* RhSbO4 in P21/c, at 600 K: DFT (r2SCAN) median free path (heat carriers) 20 nm, median speed (heat carriers) 3.8 km/s, median lifetime (heat carriers) 5.1 ps